r2SCAN predicts that the (10-10) Re4FeAlB2 surface (P-6m2, No. 187) has a surface energy of 2.5 J/m².
r2SCAN+U predicts that Ca2AlVO5 (Cm, No. 8) (absolute temperature 300 K) has a frequency below which heat is carried in 100 nm grains (50%) of 110 cm-1 and a frequency below which heat is carried in 100 nm grains (90%) of 436 cm-1.
MACE-MPA-0 (machine-learned potential) predicts that the Ga_Al defect in tetragonal Pt3Al (P4/mbm, No. 127) (1 out of 8) has a substitution energy of 1.0 eV.
r2SCAN shifted to the HSE06 gap gives Li5GaO4 (pentalithium gallate) (Pmmn, No. 59) an onset of direct absorption at 1 per μm of 5.81 eV, a computed onset above band gap of 0.04 eV, an onset of direct absorption at 10 per μm of 6.22 eV, a direct absorption at 589 nm of 0.00 per μm and an efficiency of an ideal solar cell 0.5 μm thick by direct absorption of 0.0 %.